DFT results

1. Nb2WMo4 (R3m, No. 160): MS2 density of states within about 0.2 eV of the Fermi level 0.470 states/eV per atom
2. KNpGeBr6 (P-31c, No. 163): r2SCAN+U energy of formation -1.5 eV/atom
3. V2W2Mo5 (P-1, No. 2): r2SCAN volume 15 Å³/atom
4. CrIr5 (P4/mmm, No. 123): PET-OMat-S (machine-learned potential) lowest optical phonon at the zone centre (negative if imaginary) 79.34 cm⁻¹
5. CaAu8Al4 (C2/m, No. 12), Al-site In, 1/8 substitution: r2SCAN lattice constant a 10.72 Å, lattice constant b 9.105 Å, lattice constant c 5.665 Å, mean distance from the doped site to its 10 nearest neighbours 2.844 Å, change in volume per atom 2.217 %
6. film of LaRh2(110) on RbTmS2(10-11): r2SCAN+rVV10 shortest distance across 2.27 Å, interface dipole 1.48 eV
7. AgAl3 (R-3m, No. 166): r2SCAN field gradient Vzz (Ag) 0.75 ×10²¹ V/m², field gradient's asymmetry (Ag) 0.00
8. SrAg2PbCl8 (P-1, No. 2): r2SCAN+rVV10 energy above hull 42 meV/atom, cohesive energy 3.17 eV/atom, density 4.19 g/cm³, formation energy with spin-orbit coupling -1.317 eV/atom
9. CuAlTe2 (I-42d), electrons: HSE06 + spin-orbit coupling highest power factor over relaxation time (with a coefficient of at least 100 microvolt per K, 300 K) 25 ×10¹⁰ W/(m K² s)
10. Ca2CuCoN2 (Pmmm, No. 47), 600 K: r2SCAN frequency below which heat is carried (50%) 130 cm-1, frequency below which heat is carried (90%) 299 cm-1
11. BaPb (P-1, No. 2): PBEsol (remark: doubtful: it relaxed to a cell whose proportions differ from the given one's by over 8%) calculated band gap 0.0 eV
12. Co3Al2Si (P4/mmm, No. 123): r2SCAN energy of formation -0.5 eV/atom
13. Mn2Ni3Pt2 (C2/m, No. 12): r2SCAN states at the Fermi level 0.73 per eV per atom
14. TaNbMo3 (C2/m): r2SCAN field gradient Vzz (Ta) -3.04 ×10²¹ V/m², field gradient's asymmetry (Ta) 0.56, quadrupole coupling size (Ta) 233 MHz, highest NQR line (Ta) 48.4 MHz, field gradient Vzz (Nb) -1.20 ×10²¹ V/m², field gradient's asymmetry (Nb) 0.79
15. La2Cl5 (P21/m, No. 11): HSE06 sizes of the largest moments within atomic spheres (La) 0.17 μB
16. Hf5Pt3 (P-4m2, No. 115): MS-B86bl calculated band gap 0.0 eV
17. Ag2Al2SnS6 (C2/m, No. 12): r2SCAN electron mass (along b) 0.41 m_e, electron mass (at 20° from [10−1]) 0.50 m_e, electron mass (at 10° from [101]) 0.89 m_e
18. Bi6MoO12 (R-3, No. 148): HSE06 calculated band gap 2.7 eV
19. cobalt antimony sulfide (P213, No. 198): r2SCAN (remark: signs depend on the cell's orientation) electrons' part of the Pockels coefficient (r41) 0.53 pm/V
20. AlCrO2Cl2 (Pmm2, No. 25): HSE06+D3 lowest optical phonon at the zone centre (negative if imaginary) 107.2 cm⁻¹
21. La3AgSnS7 (P63, No. 173): r2SCAN largest shear thickness coupling k2 10.6 %, largest clamped film e31f 1.02 C/m², largest harvesting figure 5.9 GPa
22. Rh(111)/single-layer PdSe2 junction: r2SCAN+rVV10 (remark: the sheet didn't stay whole) unrelaxed work of separation 2.66 J/m², spacing 2.05 Å, work function of the contact 5.21 eV, change of vacuum level on adding the sheet 0.0784 eV
23. LiScPtSi (F-43m, No. 216), (001) in-plane biaxial strain of +1%: r2SCAN density 7.671 g/cm³, mean distance to the nearest neighbour 2.684 Å, shortest distance from Si to its first shell of neighbours 2.684 Å, longest distance from Si to its first shell of neighbours 2.684 Å, strain normal to the (001) plane -1.069 %
24. Zr4PtCu (I422, No. 97), (100) in-plane biaxial strain of -1%: r2SCAN volume 20 Å³/atom